Task: estimate the r2SCAN result for Fe3Co3Si2 (space group R3m).
Answer: cell volume (hexagonal axes) 260.4 Å³ and number of atoms in the cell 24

Q: What does PBEsol give for CaOs2As2 (space group I4/mmm)?
A: The unit cell volume (Z = 2) is 179.4 Å³.

Task: estimate the r2SCAN result for Cr6Co3NiSi2C2 (space group R-3m).
Answer: conventional cell volume (hexagonal axes, 84 atoms) 886.2 Å³ and volume per atom 10.55 Å³

Task: estimate the r2SCAN+rVV10 result for CsSbI4 (space group C2/c).
Answer: unit cell volume (Z = 4) 1134 Å³ and volume per atom 47.26 Å³

Q: What does PBEsol give for CuHg2InS4 (space group Pmn2_1)?
A: The cell volume (16 atoms) is 367.3 Å³.

Task: estimate the LDA result for KAsTe3 (space group Immm).
Answer: unit cell volume (Z = 4) 659.2 Å³

Task: estimate the GFN1-xTB (tight binding) result for W3S2 (space group I4/mmm).
Answer: cell volume V (Z = 2) 164.6 Å³ and volume per atom 16.46 Å³

Q: What does r2SCAN give for LaAu4Al (space group Cmmm)?
A: The volume of the unit cell (Z = 2) is 245.2 Å³.

Task: estimate the r2SCAN result for SrPd3P2 (space group C2/m).
Answer: conventional cell volume (24 atoms) 418.6 Å³ and volume per atom 17.44 Å³

Task: estimate the rVV10 result for germanium monosulfide (space group P2_1/m).
Answer: unit-cell volume 87.59 Å³ and number of atoms in the cell 4

Q: What does r2SCAN+rVV10 give for Mg2RhH6 (space group Fm-3m)?
A: The unit cell volume is 281.9 Å³ and the number of atoms in the cell is 36.

Task: estimate the LDA result for Au5GeSb (space group P4/mmm).
Answer: unit cell volume (Z = 1) 129.1 Å³

Task: estimate the PET-MAD-S 1.6+D3(BJ) (machine-learned potential) result for In2AlAsSb2 (space group P3m1).
Answer: volume of the unit cell (6 atoms) 181.9 Å³

Task: estimate the r2SCAN+rVV10 result for Ho3SnSe2 (space group Immm).
Answer: unit cell volume 301.6 Å³ and number of atoms in the cell 12

Q: What does vdW-DF3-opt2 give for Hf3Si3N8 (space group R-3m)?
A: The cell volume (hexagonal axes, 42 atoms) is 454.1 Å³.

Q: What does r2SCAN give for TlSbO3 (space group R-3)?
A: The unit cell volume (hexagonal axes) is 541.6 Å³, the number of atoms in the cell is 30 and the volume per atom is 18.05 Å³.

Task: estimate the PBE result for Cs2NaAl3F12 (space group R-3m).
Answer: unit cell volume (hexagonal axes) 824.0 Å³, number of atoms in the cell 54 and volume per atom 15.26 Å³

Task: estimate the PET-OMat-S (machine-learned potential) result for Al2PSb (space group R3m).
Answer: unit-cell volume (hexagonal axes, 12 atoms) 303.2 Å³

Q: What does r2SCAN+U give for Rb2NiPdF6 (space group P4/mmm)?
A: The unit cell volume is 147.0 Å³ and the number of atoms in the cell is 10.

Task: estimate the r2SCAN result for Cs2Na3H5 (space group C2/m).
Answer: volume of the conventional unit cell 411.8 Å³ and number of atoms in the cell 20

Task: estimate the MACE-MPA-0 (machine-learned potential) result for YCoGa5 (space group P4/mmm).
Answer: volume of the conventional unit cell (7 atoms) 122.4 Å³

Q: What does PBE+U give for Sr2V3O9 (space group Cc)?
A: The cell volume V (56 atoms) is 775.6 Å³.

Task: estimate the PET-OMAD-S (machine-learned potential) result for In2NP (space group R3m).
Answer: cell volume V (hexagonal axes) 242.0 Å³, number of formula units Z 3 and volume per atom 20.17 Å³

Q: What does r2SCAN+rVV10 give for ZnNb4Se8 (space group F-43m)?
A: The cell volume is 1134 Å³ and the number of atoms in the cell is 52.